| Formula | Space group | Theory | Refractive index extrapolated to infinite wavelength | ε_∞ | Index of refraction at 589 nm | Zero-frequency electronic birefringence Δn(0) | Birefringence Δn at 589 nm | V-number |
|---|---|---|---|---|---|---|---|---|
| Rb₂NpF₆ | P3̄1m, no. 162 | r2SCAN shifted to the HSE06 gap | 1.42 | 2.02 | 1.43 | 0.012 | 0.013 | 83 |